YSc2Mg (P4mm) by DFT (r2SCAN) → DOS at the Fermi level 0.91 per eV per atom